PBEsol gives ZnMnTe$_2$ (space group P$\bar{6}$m2) a unit-cell volume (Z = 1) of 112.1 Å³ and a volume per atom of 28.01 Å³.
revTPSS gives LaLuO$_3$ (lanthanum lutetium oxide) (space group Pm$\bar{3}$m) a volume of the conventional unit cell of 72.09 Å³ and a number of atoms in the cell of 5.
BLYP predicts that Ni$_5$GeSi (space group P4/mmm) has a cell volume (Z = 1) of 87.38 Å³.
LDA predicts that GaPOSe$_3$ (space group P1) has a cell volume V (6 atoms) of 133.9 Å³.
PET-MAD-S 1.6 (machine-learned potential) gives Bi$_2$O$_2$Se (bismuth oxyselenide) (space group I4/mmm) a unit cell volume of 185.6 Å³ and a number of atoms in the cell of 10.
r2SCAN predicts that Ti$_6$C$_4$Sb (space group Cmcm) has a unit cell volume (44 atoms) of 550.0 Å³.
r2SCAN+rVV10 gives Bi$_2$PbBa$_2$ (space group Immm) a unit cell volume of 384.7 Å³ and a number of atoms in the cell of 10.
PBE+U predicts that Ta$_2$ZrCoO$_8$ (space group P2) has a cell volume V of 143.8 Å³ and a number of formula units Z of 1.
PBE gives VTiO$_3$ (space group R3c) a cell volume V (hexagonal axes, Z = 6) of 307.5 Å³.
MACE-MPA-0 (machine-learned potential) predicts that Pb2TiZrO6 (space group P4/mmm) has a conventional cell volume of 137.8 Å³, a number of formula units Z of 1 and a volume per atom of 13.78 Å³.
r2SCAN+U predicts that CuMn$_2$O$_4$ (copper manganite) (space group Imma) has a unit cell volume (28 atoms) of 294.0 Å³.
r2SCAN+rVV10 predicts that Zr2Pt2Te3Se5 (space group Pm) has a unit cell volume (12 atoms) of 307.7 Å³.
LDA gives CdRbSb (space group P4/nmm) a unit cell volume of 190.1 Å³, a number of atoms in the cell of 6 and a volume per atom of 31.69 Å³.
PBEsol predicts that Na$_2$BaS$_2$ (space group P$\bar{3}$m1) has a unit-cell volume of 132.5 Å³ and a number of atoms in the cell of 5.
r2SCAN+rVV10 predicts that NiScAlS4 (space group Cmc21) has a cell volume (56 atoms) of 1055 Å³.
PBEsol predicts that PtCs$_2$C$_2$ (space group P$\bar{3}$m1) has a volume of the conventional unit cell (Z = 1) of 141.0 Å³.
PBEsol gives InAuAgBa$_2$ (space group Imm2) a unit cell volume (Z = 2) of 296.9 Å³.
optB86b-vdW gives AlInO$_3$ (space group Pm$\bar{3}$m) a volume of the conventional unit cell of 50.45 Å³ and a number of atoms in the cell of 5.
r2SCAN+rVV10 gives MoSe$_3$ (molybdenum triselenide) (space group P2$_1$) a unit cell volume of 1500 Å³ and a number of formula units Z of 16.
r2SCAN gives Ba$_2$SiSb$_2$As$_2$ (space group Fdd2) a unit cell volume (56 atoms) of 1828 Å³.
rev-vdW-DF2 gives GaSCl (space group R3m) a unit cell volume (hexagonal axes, 9 atoms) of 210.5 Å³ and a volume per atom of 23.39 Å³.
PET-MAD-S 1.6 (machine-learned potential) predicts that Hg$_2$Pd$_4$Mg$_3$ (space group P$\bar{3}$m1) has a volume of the conventional unit cell of 151.4 Å³ and a number of atoms in the cell of 9.
PET-MAD-S 1.6 (machine-learned potential) predicts that CuPt-ordered Ga$_2$PAs has a cell volume V (hexagonal axes) of 257.9 Å³, a number of formula units Z of 3 and a volume per atom of 21.49 Å³.
r2SCAN+D3(BJ)-ATM gives Zn$_8$SeTe$_7$ (space group Pmm2) a conventional cell volume of 438.9 Å³ and a number of formula units Z of 1.